Calculated properties

## La2Rh5InSi2 [P4/mbm]
DFT (r2SCAN) results
shortest Rh–Si distance: 2.41 Å
shortest La–Si distance: 2.89 Å
shortest Rh–In distance: 2.95 Å

## BaAl2GeO6 [C2/c]
DFT (r2SCAN) results
shortest Ge–O distance: 1.73 Å
shortest Al–O distance: 1.76 Å
shortest Ba–O distance: 2.74 Å

## EuPtIn [Pnma]
DFT (r2SCAN) results
shortest Pt–In distance: 2.80 Å
shortest Eu–Pt distance: 3.08 Å

## K2La(NO3)5·2H2O [Fdd2]
DFT (r2SCAN) results
shortest H–O distance: 0.97 Å
shortest N–O distance: 1.22 Å
shortest La–O distance: 2.62 Å
shortest K–O distance: 2.73 Å

## La2FeC [Immm]
r²SCAN+rVV10 results
shortest Fe–C distance: 1.88 Å
shortest La–C distance: 2.58 Å

## Ho6MnBi2 [P-62m]
r²SCAN+rVV10 results
shortest Ho–Mn distance: 2.90 Å
shortest Ho–Bi distance: 3.18 Å

## NaGdF4 [I41/amd]
DFT (r2SCAN) results
shortest Gd–F distance: 2.32 Å
shortest Na–F distance: 2.41 Å

## Ba3Si2P4 [C2/c]
r²SCAN+rVV10 results
shortest Si–P distance: 2.20 Å
shortest Ba–P distance: 3.19 Å

## MgV3(P2O7)2 [P21/c]
r²SCAN+U results
shortest P–O distance: 1.49 Å
shortest V–O distance: 2.09 Å
shortest Mg–O distance: 2.16 Å

## ordered Ag2Te0.5Se0.5 [Amm2]
DFT (r2SCAN) results
shortest Ag–Se distance: 2.76 Å
shortest Ag–Te distance: 2.89 Å

## ordered CsBr0.8Cl0.2 [Immm]
r²SCAN+rVV10 results
shortest Cs–Cl distance: 3.48 Å
shortest Cs–Br distance: 3.58 Å

## NaBiCu2F8 [I422]
DFT (r2SCAN) results
shortest Cu–F distance: 1.89 Å
shortest Bi–F distance: 2.36 Å
shortest Na–F distance: 2.40 Å

## K4Ce3HfS8 [R-3m]
r²SCAN+rVV10 results
shortest Hf–S distance: 2.62 Å
shortest Ce–S distance: 2.85 Å
shortest K–S distance: 3.12 Å

## MgAl2Te3Se [P1]
r²SCAN+rVV10 results
shortest Al–Se distance: 2.42 Å
shortest Mg–Se distance: 2.59 Å
shortest Al–Te distance: 2.62 Å

## LaMnCuC [P4/nmm]
DFT (r2SCAN) results
shortest Mn–C distance: 2.10 Å
first-neighbor distance r(Cu–Cu): 2.44 Å
shortest La–C distance: 2.83 Å

## K3PaU2O9 [P-3m1]
DFT (r2SCAN) results
shortest U–O distance: 2.15 Å
shortest Pa–O distance: 2.17 Å
shortest K–O distance: 3.04 Å